GGA-PBEsol gives RuCu₂ in #164 a conventional cell volume of 36.79 Å³ and a number of formula units Z of 1. r²SCAN+U predicts that BaNiO₃ in #155 has a conventional cell volume (hexagonal axes) of 968.2 Å³ and a number of atoms in the cell of 75. PET-MAD-S 1.6 (machine-learned potential) gives AgCuAl₄ in #166 a conventional cell volume (hexagonal axes, 18 atoms) of 310.9 Å³ and a volume per atom of 17.27 Å³. r²SCAN predicts that AlNb2W3 in P4/mmm has a conventional cell volume (6 atoms) of 98.41 Å³ and a volume per atom of 16.40 Å³. r²SCAN+SOC predicts that Sr₂Ti₂Bi₂OF₂ in #139 has a conventional cell volume of 364.3 Å³, a number of formula units Z of 2 and a volume per atom of 20.24 Å³. HSE predicts that RhPtZnGa in #47 has a conventional cell volume (Z = 1) of 55.67 Å³. r²SCAN predicts that V₆NiPd in #200 has a conventional cell volume (8 atoms) of 105.4 Å³ and a volume per atom of 13.17 Å³. r²SCAN+rVV10 gives CdZnSe₂ in #160 a conventional cell volume (hexagonal axes, 12 atoms) of 303.7 Å³ and a volume per atom of 25.31 Å³. GGA-PBEsol gives Pt₂Pd₂GeSi₃ in #6 a conventional cell volume of 120.5 Å³ and a number of formula units Z of 1. r²SCAN+U predicts that CdMnOF₂ in #9 has a conventional cell volume of 264.8 Å³ and a number of formula units Z of 4. GGA-PBEsol predicts that wurtzite SiGe has a conventional cell volume (4 atoms) of 85.68 Å³. r²SCAN+SOC predicts that GaInNAs in #31 has a conventional cell volume (8 atoms) of 149.9 Å³ and a volume per atom of 18.73 Å³.